crystal	symmetry	theory	remark	result
Al2PtFe	Fm-3m, #225	DFT-r2SCAN	-	mass per unit volume 9.59 g/cm³; energy above the lowest-energy combination of other phases 75 meV atom⁻¹; cohesive energy (E_coh) 5.07 eV per atom; total density of states (TDOS) at EF 0.32 per eV per atom
NiZn2	Cmcm	DFT-r2SCAN	-	mass per unit volume 8.58 g/cm³; energy above the lowest-energy combination of other phases 31 meV atom⁻¹; cohesive energy (E_coh) 2.72 eV per atom; total density of states (TDOS) at EF 0.33 per eV per atom
WTi4	P2_1/m, #11	DFT-r2SCAN	-	mass per unit volume 7.39 g/cm³
PtZr	P4/nmm, #129	DFT-r2SCAN	-	mass per unit volume 12.32 g/cm³; energy above the lowest-energy combination of other phases 275 meV atom⁻¹; cohesive energy (E_coh) 6.62 eV per atom; total density of states (TDOS) at EF 0.58 per eV per atom
non-crystalline SiGeSrOx (Si:Ge:Sr = 70:20:10)	-	r2SCAN+rVV10	a learned potential made the glass	mass density ρm 2.862 g/cm³; Young's modulus 65.379 GPa; ⟨CN_cation⟩ 4.341; mean bond length ⟨d⟩ 1.813 Å; ΔE_form -2.748 eV per atom
AlCoO3	R32, #155	r2SCAN+U	-	mass per unit volume 5.23 g/cm³; energy above the lowest-energy combination of other phases 37 meV atom⁻¹
Mo2Co3Si	P63/mmc	DFT-r2SCAN	-	mass per unit volume 9.22 g/cm³; energy above the lowest-energy combination of other phases 34 meV atom⁻¹; cohesive energy (E_coh) 5.20 eV per atom; total density of states (TDOS) at EF 1.00 per eV per atom
CaAuO2	C2/m	DFT-r2SCAN	-	mass per unit volume 7.96 g/cm³; energy above the lowest-energy combination of other phases 82 meV atom⁻¹; cohesive energy (E_coh) 4.49 eV per atom
Ru2Fe4Sr2BaGe6	I4/mmm, #139	DFT-r2SCAN	-	mass per unit volume 6.49 g/cm³; energy above the lowest-energy combination of other phases 90 meV atom⁻¹; cohesive energy (E_coh) 4.35 eV per atom; total density of states (TDOS) at EF 0.51 per eV per atom
InZnNS	Pmn2_1, #31	r2SCAN+rVV10	-	mass per unit volume 5.45 g/cm³; energy above the lowest-energy combination of other phases 35 meV atom⁻¹
Zr4AsTe5	C2/m, #12	r2SCAN+rVV10	-	mass per unit volume 6.55 g/cm³; energy above the lowest-energy combination of other phases 23 meV atom⁻¹; cohesive energy (E_coh) 5.04 eV per atom; total density of states (TDOS) at EF 0.37 per eV per atom
non-crystalline As–Sb–Se (39 at.% As, 26 at.% Sb and 35 at.% Se)	-	r2SCAN+rVV10	a learned potential made the glass	mass density ρm 5.098 g/cm³; Young's modulus 20.6 GPa; mean coordination number ⟨r⟩ 2.71; mean bond length ⟨d⟩ 2.584 Å; ΔE_form -0.0252 eV per atom
non-crystalline SnZnAlGaOx (Sn:Zn:Al:Ga = 42:27:25:6)	-	r2SCAN+rVV10	a learned potential made the glass	dens. 5.55 g/cm³
Nb2MgCu2O8	C2/m, #12	r2SCAN+U	-	mass per unit volume 5.12 g/cm³; energy above the lowest-energy combination of other phases 134 meV atom⁻¹
Ca3LaMn2Ir2O12	P1	r2SCAN+U	-	mass per unit volume 6.74 g/cm³
non-crystalline Hf-Si-Y-O-N (cation ratio Hf:Si:Y = 38:32:30, N/(N+O) = 0.24)	-	r2SCAN+rVV10	a learned potential made the glass	mass density ρm 6.238 g/cm³; Young's modulus 129.652 GPa; ⟨CN_cation⟩ 5.500; mean bond length ⟨d⟩ 2.089 Å; ΔE_form -3.032 eV per atom